Simulation summary

We ran r²SCAN on Hf₂TiFe₃ (space group P4/mmm, no. 123) and found that its field gradient Vzz (Hf) is -0.42 ×10²¹ V/m², its field gradient's asymmetry (Hf) is 0.00, its quadrupole coupling size (Hf) is 34.2 MHz, its highest NQR line (Hf) is 7.33 MHz, its field gradient Vzz (Ti) is 0.07 ×10²¹ V/m² and its field gradient's asymmetry (Ti) is 0.00.

We ran r²SCAN on CaCuP₂ (space group Cmcm, no. 63) and found that its field gradient Vzz (Ca) is 1.22 ×10²¹ V/m², its field gradient's asymmetry (Ca) is 0.03, its quadrupole coupling size (Ca) is 1.20 MHz, its highest NQR line (Ca) is 0.258 MHz, its field gradient Vzz (Cu) is 2.22 ×10²¹ V/m² and its field gradient's asymmetry (Cu) is 0.93.